Computed values

formula	symmetry	method	remark	result
tetragonal ZrSnSe2S2	P-4, #81	vdW-DF-C09	doubtful: it relaxed to a cell whose proportions differ from the given one's by over 8%	cell volume V (Z = 2) 329.6 Å³
hexagonal TaW2	P63/mmc, #194	SevenNet-0 (machine-learned potential)	-	unit-cell volume 209.1 Å³; number of formula units Z 4; volume per atom 17.42 Å³
wurtzite CuI	P63mc	PET-OMat-S (machine-learned potential)	-	unit cell volume 111.3 Å³; number of atoms in the cell 4
tetragonal TaRuRhAl	P4mm, #99	DFT-PBEsol	-	unit cell volume 57.46 Å³; number of formula units Z 1
tetragonal ZrSn2GeO8	I-4, #82	PBEsol0	-	volume of the conventional unit cell (Z = 2) 253.3 Å³; volume per atom 10.56 Å³
tetragonal germanium carbide (GeC)	P42/mnm, #136	DFT-PBEsol	-	unit cell volume (Z = 4) 101.0 Å³
tetragonal Nb8In	I4/mmm, #139	PET-OMat-S (machine-learned potential)	-	unit cell volume 337.7 Å³; number of atoms in the cell 18
monoclinic Pb6Sn2Te3S5	Cm, #8	PET-MAD-S 1.6 (machine-learned potential)	-	unit-cell volume 973.8 Å³; number of formula units Z 2